Computed values

We ran PBEsol on Ni₂AgAl [Fmmm, no. 69] and found that its unit cell volume is 201.7 Å³, its number of atoms in the cell is 16 and its volume per atom is 12.61 Å³.
When W2Re10C7 [P63/mmc] is calculated with r2SCAN, the unit cell volume is 428.6 Å³ and the number of formula units Z is 2.
When CaMoO₄ [I4₁/amd, no. 141] is calculated with PBEsol, the unit cell volume (Z = 4) is 354.4 Å³ and the volume per atom is 14.77 Å³.
When TiO₂ [P3₁21, no. 152] is calculated with GFN1-xTB (tight binding), the unit cell volume is 153.2 Å³ and the number of formula units Z is 3.
We ran r2SCAN+rVV10 on Au₂Tl₂Br [I4/mmm, no. 139] and found that its unit cell volume (Z = 2) is 265.2 Å³.
We ran r2SCAN on Mg2Al2O5 [P-3m1] and found that its unit cell volume (9 atoms) is 91.26 Å³.
When ThMn₂Ga₃ [P6/mmm, no. 191] is calculated with r2SCAN, the unit cell volume (6 atoms) is 106.0 Å³.
When chalcopyrite CuInSe₂ [I4̄2d, no. 122] is calculated with PBE, the unit cell volume is 405.0 Å³ and the number of formula units Z is 4.